DFT (r2SCAN) predicts that YPd7Cu5 (Imm2) has an interband part of Im ε(ω) at a photon energy of 0.5 eV of 92, an interband part of Im ε(ω) at a photon energy of 0.75 eV of 41, an interband part of Im ε(ω) at a photon energy of 1 eV of 27, an interband part of Im ε(ω) at a photon energy of 1.25 eV of 25, an interband part of Im ε(ω) at a photon energy of 1.5 eV of 26 and an interband part of Im ε(ω) at a photon energy of 2 eV of 19.

DFT (r2SCAN) gives SrSiN2 (C2/c) an n-type DOS effective mass of 0.62 mₑ, a CB effective density of states at room temperature of 1.2e+19 per cm³, a CB1–CB2 separation of 0.49 eV, a hole effective mass of 4.0 mₑ, a mh* (DOS) of 5.1 mₑ and a NV (300 K) of 2.9e+20 per cm³.